Computed values

| formula | space group | functional | electron-phonon interaction constant lambda | electronic MFP λe (T = 300 K) [nm] |
|---|---|---|---|---|
| beta-Ti3Au | Pm-3n | DFT (PBEsol) | 0.393 | 3.871 |
| TiW3 | Immm, #71 | DFT (PBEsol) | 0.318 | 10.15 |